{"compound": "orthorhombic YRhC2", "space_group": "Amm2", "system": "+1% [010] uniaxial strain", "method": "r2SCAN", "softest optical mode frequency at q = 0 (negative if unstable) [cm-1]": 151.7}